PBE gives Hf3Ru2Si3 [Cmcm] a volume of the conventional unit cell (32 atoms) of 527.4 Å³. r2SCAN gives CrFe₂P₃ [P2₁/c] a cell volume (Z = 4) of 287.3 Å³. MS2 predicts that GaBN₂ [P3m1] has a cell volume (4 atoms) of 35.20 Å³. PET-OMat-S (machine-learned potential) gives Mg2Si [Fm-3m] a conventional cell volume of 258.0 Å³, a number of atoms in the cell of 12 and a volume per atom of 21.50 Å³. r2SCAN gives MgZnO2 [Cmmm] a cell volume of 197.5 Å³ and a number of atoms in the cell of 16. SevenNet-l3i5 (machine-learned potential) predicts that rutile CrO₂ [P4₂/mnm] has a unit cell volume of 60.06 Å³ and a number of formula units Z of 2. PBEsol gives B2 MgSc [Pm3̄m] a unit cell volume of 45.23 Å³ and a number of formula units Z of 1. PET-OMAD-S (machine-learned potential) gives Pd₅Cu [Cmmm] a volume of the conventional unit cell (Z = 2) of 168.8 Å³. r2SCAN predicts that Sm2Ir3Ge5 [Ibam] has a unit cell volume of 729.2 Å³ and a number of formula units Z of 4. r2SCAN+rVV10 gives BiCuTe [Pnma] a conventional cell volume (Z = 4) of 354.6 Å³ and a volume per atom of 29.55 Å³. r2SCAN predicts that SrRh₂B₂ [Fddd] has a unit cell volume of 603.6 Å³ and a number of atoms in the cell of 40. r2SCAN+rVV10 predicts that WO₂F₂ [P1̄] has a unit cell volume (Z = 6) of 405.0 Å³ and a volume per atom of 13.50 Å³.